DFT results

1. Y5BiSe5 in C2/m: r2SCAN+rVV10 ΔE_hull 53 meV atom⁻¹, cohesion energy 5.36 eV/atom, D(EF) 0.31 per eV per atom, γ_band 8.0 mJ/(mol K²), volumetric mass density 5.84 g/cc, DFT+SOC formation energy -1.926 eV/atom
2. SrIrCu in Imma: r2SCAN meta-GGA ΔE_hull 54 meV atom⁻¹, cohesion energy 4.46 eV/atom, D(EF) 0.56 per eV per atom, γ_band 3.93 mJ/(mol K²), volumetric mass density 10.21 g/cc, DFT+SOC formation energy -0.187 eV/atom
3. Hf4In3 in P6/mmm: r2SCAN meta-GGA ΔE_hull 22 meV atom⁻¹, cohesion energy 4.88 eV/atom, D(EF) 0.28 per eV per atom, γ_band 4.62 mJ/(mol K²), volumetric mass density 11.67 g/cc, DFT+SOC formation energy -0.222 eV/atom
4. Ba3Bi2F in Cmcm: r2SCAN+rVV10 ΔE_hull 45 meV atom⁻¹, cohesion energy 4.01 eV/atom, D(EF) 0.24 per eV per atom, γ_band 3.42 mJ/(mol K²), volumetric mass density 6.60 g/cc, DFT+SOC formation energy -1.903 eV/atom
5. TlMn(PO4)2 in R-3: r2SCAN+U ΔE_hull 96 meV atom⁻¹, D(EF) 0.26 per eV per atom, γ_band 7.4 mJ/(mol K²), volumetric mass density 5.26 g/cc, DFT+SOC formation energy -1.990 eV/atom
6. V4Cr3Rh in P4/mmm: r2SCAN meta-GGA ΔE_hull 35 meV atom⁻¹, cohesion energy 4.48 eV/atom, D(EF) 0.43 per eV per atom, γ_band 8.08 mJ/(mol K²), volumetric mass density 7.44 g/cc
7. TaMoNi6 in Pmm2: r2SCAN meta-GGA ΔE_hull 0.0 meV atom⁻¹, cohesion energy 5.39 eV/atom, D(EF) 0.66 per eV per atom, γ_band 12.40 mJ/(mol K²), volumetric mass density 11.1 g/cc, DFT+SOC formation energy -0.200 eV/atom
8. TaIrCu in Imm2: r2SCAN meta-GGA ΔE_hull 46 meV atom⁻¹, cohesion energy 6.71 eV/atom, D(EF) 0.50 per eV per atom, γ_band 3.51 mJ/(mol K²), volumetric mass density 16.63 g/cc, DFT+SOC formation energy -0.391 eV/atom
9. VNi15Cu4 in P4/mmm: r2SCAN meta-GGA ΔE_hull 40 meV atom⁻¹, cohesion energy 4.51 eV/atom, D(EF) 0.80 per eV per atom, γ_band 37.6 mJ/(mol K²), volumetric mass density 9.18 g/cc
10. La2Pt3P in Fmmm: r2SCAN meta-GGA ΔE_hull 27 meV atom⁻¹, cohesion energy 6.05 eV/atom, D(EF) 0.39 per eV per atom, γ_band 5.58 mJ/(mol K²), volumetric mass density 11.2 g/cc, DFT+SOC formation energy -1.308 eV/atom
11. Nb6IrAu in Pm-3: r2SCAN meta-GGA ΔE_hull 2 meV atom⁻¹, cohesion energy 6.45 eV/atom, D(EF) 0.81 per eV per atom, γ_band 15.20 mJ/(mol K²), volumetric mass density 11.31 g/cc, DFT+SOC formation energy -0.331 eV/atom
12. Lu2Ta2O7 in Fd-3m: r2SCAN meta-GGA ΔE_hull 126 meV atom⁻¹, cohesion energy 7.34 eV/atom, D(EF) 0.09 per eV per atom, γ_band 2.3 mJ/(mol K²), volumetric mass density 10.48 g/cc, DFT+SOC formation energy -3.298 eV/atom